{"compound": "TiBr3", "space_group": "R-3, no. 148", "system": "freestanding sheet, 1 layer", "method": "PBE+D3(BJ)", "cleavage energy [J m-2]": 0.26}
{"compound": "SbAsO4", "space_group": "P21/m, no. 11", "method": "DFT-r2SCAN", "density [g/cm3]": 4.72, "E_compound − E_competing phases [meV per atom]": 21}
{"compound": "CsSeCN", "space_group": "P4/nmm, no. 129", "method": "r²SCAN+rVV10", "volume [Å³/atom]": 28.9}
{"compound": "Rb(AsF3)(BF4)", "space_group": "P213, no. 198", "system": "gap: HSE06, wavelength: 193, thickness: 500", "method": "an independent-particle absorption spectrum (r²SCAN, shifted to HSE06's gap)", "theoretical absorption onset offset E_onset − Eg [eV]": 0.02, "RI at 193 nm": 1.54, "Δn at 193 nm": 0.000}
{"compound": "AgNiCoF6", "space_group": "Cccm, no. 66", "method": "r²SCAN+U", "volume [Å³/atom]": 13.1}
{"compound": "LaMg3P3", "space_group": "P63/mmc, no. 194", "method": "DFT-PBEsol", "volume [Å³/atom]": 23.1}
{"compound": "RuPdPt7Pb", "space_group": "I4/mmm, no. 139", "method": "DFT-r2SCAN", "ΔEf [eV atom⁻¹]": -0.07}
{"compound": "ZrVGe", "space_group": "I4/mmm", "method": "DFT-r2SCAN", "maximum local magnetic moment [Bohr magnetons]": 1.26, "magnetisation μ0M [T]": 0.00, "magnitude of the spin polarization at the Fermi level [%]": 0.0, "energy gain of the FM state over the most stable alternative spin configuration [meV per magnetic atom]": -48}
{"compound": "K6AsOBr", "space_group": "F-43m, no. 216", "method": "DFT-HSE06", "theoretical smallest direct gap [eV]": 0.42}
{"compound": "Ge2BrCl7", "space_group": "Pm", "method": "rev-vdW-DF2", "volume [Å³/atom]": 30.3}
{"compound": "Ca2B2O5", "space_group": "P21/c, no. 14", "method": "DFT-r2SCAN", "density [g/cm3]": 2.83, "E_compound − E_competing phases [meV per atom]": 5, "cohesive energy [eV atom⁻¹]": 6.48, "experiment": "density = 2.85 g/cm³"}
{"compound": "LuS2", "space_group": "P21/c, no. 14", "method": "DFT-PBE", "bulk modulus B [GPa]": 83}